Simulation summary

| Crystal | Theory | Log10 of the hole capture coefficient [cm³/s] |
|---|---|---|
| Mg in Al8Ga28N36 | HSE06 multiphonon capture (equal parabolas, linear coupling) plus radiative capture | -4.20 |